First-principles data

Task: estimate the r2SCAN+rVV10 result for InAlO3 (space group P6_3/mmc, No. 194).
Answer: conduction-band density of states effective mass 0.29 m_e, density of states effective mass of holes mdh 6.21 m_e, minimum energy separation to the next conduction band for states near the CBM 1.47 eV, lightest principal electron mass 0.29 m_e, effective electron mass mn* in the direction of largest mass 0.31 m_e and energy of the lowest opposite-spin conduction state above the conduction band minimum 0.00 eV

Task: estimate the DFT (r2SCAN) result for AgBiS2 (space group R-3m).
Answer: conduction-band density of states effective mass 0.40 m_e, density of states effective mass of holes mdh 1.66 m_e, r²SCAN mean hole effective mass mh* 0.32 m_e, minimum energy separation to the next conduction band for states near the CBM 1.52 eV, lightest principal electron mass 0.19 m_e and effective electron mass mn* in the direction of largest mass 1.87 m_e